First-principles data

r²SCAN+rVV10 run on Zn3O2Te [Cc] finished: volume = 15.8 Å³ per atom
DD-RSH-CAM run on Mg2OSe [Pmmn], vacant O site (remark: further charges may be stable) finished: transition level above valence band (+2/+1) = 1.59 eV, transition level below conduction band (+2/+1) = 2.69 eV, transition level above valence band (+1/0) = 2.15 eV, transition level below conduction band (+1/0) = 2.12 eV
r²SCAN run on Ca-Cu-Au compound CaCu2Au4 [I4/mmm] finished: plasma frequency = 5.77 eV, rms Fermi velocity = 7.97 ×10⁵ m/s, resistivity times mean free path = 12.7 ×10⁻¹⁶ Ω m², lowest plasma frequency = 5.40 eV, highest plasma frequency = 5.95 eV, resistivity times mean free path along best axis = 12.2 ×10⁻¹⁶ Ω m²
GGA-PBEsol run on K2SiH6 [P-3m1] finished: mean electron mass = 0.43 electron masses
r²SCAN run on Hf-Ni-Al compound Hf6NiAl2 [P-62m] finished: unscreened plasma energy of free electrons = 3.85 eV, least unscreened plasma energy over polarisations = 1.89 eV, lowest plasmon = 16.26 eV, sunlight absorbed by an opaque piece = 45 %, daylight through a 10 nm film = 21 %, width of hyperbolic range = 0.00 eV
r²SCAN run on o-P2O5(010), terminated by half a plane of O over O and P finished: outer atoms move out from slab middle (O) = 0.11 Å
HSE run on Au6GeBi2(0001) [P-3m1], 11.6 Å thin film finished: work function = 4.83 eV
r²SCAN run on manganese cobalt gallium germanide Mn6Co6Ga3Ge [R-3m] (remark: the magnetic order is undecided) finished: largest atomic moment = 3.35 μB, magnetisation = 0.72 T, size of the spin polarisation at Fermi level = 40 %, lead of parallel spins over the best other order = -86 meV per magnetic atom
HSE run on zinc beryllium selenide ZnBe2Se3 [Cc], (33-1) face, terminated by ZnBe2Se2 over Se, from the bulk band edges finished: surface electron affinity = 2.85 eV
r²SCAN shifted to the HSE06 gap run on Ba2PoO4 [I4/mmm] finished: calculated onset above band gap = 0.00 eV, direct absorption at 589 nm = 9.4 per μm, efficiency of an ideal solar cell 0.5 μm thick by direct absorption = 30.1 %
r²SCAN run on MgZn3STe3 [R3m], in the unit cell of CdZn3STe3 finished: lowest optical phonon at the zone centre (negative if imaginary) = 61.14 cm⁻¹, mean electronic relative permittivity = 6.632, long-wavelength refractive index (mean over directions) = 2.575
r²SCAN run on Ca2La3Sn4 [P21/c] finished: states at the Fermi level per eV per atom of its element (Ca 3d) = 0.25, states at the Fermi level per eV per atom of its element (La 5d) = 0.85, states at the Fermi level per eV per atom of its element (La 4f) = 0.065, states at the Fermi level per eV per atom of its element (Sn 5s) = 0.020, states at the Fermi level per eV per atom of its element (Sn 5p) = 0.26